Q: What does PET-OMat-S (machine-learned potential) give for MoTiGe in No. 189?
A: The volume of the conventional unit cell (9 atoms) is 143.1 Å³ and the volume per atom is 15.90 Å³.